Computed values

With DFT-r2SCAN, we obtain for ScMg2Ru (space group P4mm, tetragonal) a unit cell volume of 77.76 Å³, a number of atoms in the cell of 4 and a volume per atom of 19.44 Å³.
With DFT-r2SCAN, we obtain for GaSn3C3N (space group Pm, monoclinic) a unit cell volume of 119.5 Å³ and a number of formula units Z of 1.
With MACE-MPA-0 (machine-learned potential), we obtain for antifluorite potassium selenide a unit cell volume of 463.7 Å³ and a number of formula units Z of 4.
With DFT-r2SCAN, we obtain for KLiY2O4 (space group Cmcm, orthorhombic) a unit cell volume of 452.8 Å³ and a number of formula units Z of 4.
Calculations on Si2CSn (space group Ama2) with DFT-PBEsol yield a unit cell volume (16 atoms) of 272.5 Å³.
Calculations on Ta5W (space group Cmmm, orthorhombic) with r2SCAN-L yield a unit cell volume of 213.9 Å³ and a number of atoms in the cell of 12.
With HSE12s+SOC, we obtain for HfNb2CN2 (space group I4mm, tetragonal) a unit cell volume of 133.0 Å³ and a number of atoms in the cell of 12.
With optB88-vdW, we obtain for LiAuO (space group Fddd) (remark: doubtful: it relaxed to a cell whose proportions differ from the given one's by over 8%) a unit cell volume of 625.3 Å³ and a number of atoms in the cell of 48.
Calculations on YWSbO7 (space group P21/c) with r2SCAN+rVV10 yield a unit cell volume of 1001 Å³ and a number of formula units Z of 8.
With r2SCAN+rVV10, we obtain for Cs8AuI4Cl3 (space group R-3m, rhombohedral) a unit cell volume (hexagonal axes, 48 atoms) of 2345 Å³ and a volume per atom of 48.85 Å³.
With DFT-HSE06, we obtain for CdSn2ZnO4 (space group Pm, monoclinic) a unit cell volume of 125.5 Å³ and a number of formula units Z of 1.
Calculations on HfPdAgAl (space group F-43m) with SevenNet-0 (machine-learned potential) yield a unit cell volume of 275.9 Å³ and a number of formula units Z of 4.
Calculations on Sc4GeTe4 (space group R-3m, rhombohedral) with DFT-r2SCAN yield a unit cell volume (hexagonal axes) of 752.8 Å³, a number of formula units Z of 3 and a volume per atom of 27.88 Å³.
With DFT-r2SCAN, we obtain for AcNbO4 (space group P2/c, monoclinic) a unit cell volume of 177.1 Å³ and a number of formula units Z of 2.
With DFT-r2SCAN, we obtain for Rh2Cu3 (space group R-3m, rhombohedral) a unit cell volume (hexagonal axes, 15 atoms) of 188.5 Å³.
With DFT-PBEsol, we obtain for BaScAgTe3 (space group Cmcm, orthorhombic) a unit cell volume of 702.2 Å³ and a number of atoms in the cell of 24.
Calculations on Ba3BiO (space group Pm-3m) with r2SCAN+rVV10 yield a unit cell volume (5 atoms) of 158.5 Å³.
Calculations on Mg2InSbO6 (space group R3, rhombohedral) with DFT-HSE06 yield a unit cell volume (hexagonal axes) of 334.8 Å³ and a number of atoms in the cell of 30.
With DFT (LDA), we obtain for TaS2 (space group Pa-3) a unit cell volume of 212.4 Å³ and a number of formula units Z of 4.
Calculations on Sr2AgScO4 (space group P4/mmm, tetragonal) with DFT-r2SCAN yield a unit cell volume of 134.5 Å³, a number of atoms in the cell of 8 and a volume per atom of 16.81 Å³.
With DFT-r2SCAN, we obtain for Rb2K5Au3O2 (space group I4/mmm, tetragonal) a unit cell volume (Z = 2) of 755.5 Å³.
Calculations on PdP2O6 (space group Pmna, orthorhombic) with DFT-PBEsol yield a unit cell volume of 247.2 Å³, a number of atoms in the cell of 18 and a volume per atom of 13.74 Å³.
With DFT-r2SCAN, we obtain for RhRu2O6 (space group Pnnm, orthorhombic) a unit cell volume (Z = 2) of 187.7 Å³.
With WC, we obtain for LaScAl2O6 (space group Imm2, orthorhombic) a unit cell volume of 205.7 Å³ and a number of atoms in the cell of 20.